First-principles data

orthorhombic MnZn2N3 [Cmc21, no. 36]
functional: MACE-MPA-0 (machine-learned potential)
remark: not the ground state
unit cell volume (24 atoms): 279.8 Å³

hexagonal SrCaSi [P-62m, no. 189]
functional: DFT-r2SCAN
volume of the unit cell: 273.2 Å³
number of formula units Z: 3

orthorhombic V11Cr [Cmmm, no. 65]
functional: DFT-PBEsol
unit cell volume: 306.5 Å³
number of formula units Z: 2

orthorhombic WMoRuB2 [Cmmm, no. 65]
functional: SevenNet-l3i5 (machine-learned potential)
cell volume V (Z = 4): 225.9 Å³

magnesium scandium sulfide thiospinel
functional: r2SCAN+rVV10
cell volume (Z = 8): 1201 Å³

BaSrAg2Ge6 [Amm2]
functional: r2SCAN+SOC
unit cell volume: 449.6 Å³
number of atoms in the cell: 20
volume per atom: 22.48 Å³

orthorhombic NbW [Cmmm, no. 65]
functional: SevenNet-0 (machine-learned potential)
conventional cell volume: 68.54 Å³
number of formula units Z: 2

TiW [Fd-3m]
functional: OFR2
unit-cell volume: 253.6 Å³
number of atoms in the cell: 16

monoclinic AlInSe5 [Cc, no. 9]
functional: r2SCAN+D3(BJ)
cell volume (28 atoms): 742.7 Å³

monoclinic IrNiCu3Al5 [Cm, no. 8]
functional: DFT-r2SCAN
unit cell volume: 274.9 Å³
number of atoms in the cell: 20
volume per atom: 13.74 Å³

orthorhombic Be(N3)Cl [Pnma, no. 62]
functional: r2SCAN+rVV10
unit-cell volume (20 atoms): 300.8 Å³
volume per atom: 15.04 Å³

monoclinic CdAl4As2P2S [Pm, no. 6]
functional: DFT-r2SCAN
unit cell volume (Z = 2): 444.5 Å³